First-principles data

| Formula | Space group | Theory | Result |
|---|---|---|---|
| K6O2(O2) | C2/m | r2SCAN | unit cell volume (20 atoms) 413.4 Å³; volume per atom 20.67 Å³ |
| MoCl3 | R32 | r²SCAN+U+rVV10 | unit cell volume (hexagonal axes) 569.3 Å³; number of formula units Z 6 |